Calculated properties

tetragonal In3Rh2Ru (space group I4/mmm, no. 139), I4/mmm atomic arrangement with 67% mixed pairs
functional: PET-MAD-S 1.6 (machine-learned potential)
S-wave velocity of the polycrystalline material: 2.595 km/s
θD^el: 338.7 K

monoclinic K3Lu3S2Se4 (space group C2/m, no. 12)
functional: CAM-B3LYP
S-wave velocity of the polycrystalline material: 2.254 km/s
θD^el: 245.9 K

monoclinic Hf2Lu2O7 (space group C2/m, no. 12)
functional: DFT-PBEsol
S-wave velocity of the polycrystalline material: 1.833 km/s
θD^el: 247.7 K

monoclinic Pb4SSe2Te (space group P2_1/m, no. 11)
functional: PET-OMAD-S (machine-learned potential)
S-wave velocity of the polycrystalline material: 1.650 km/s
θD^el: 178.6 K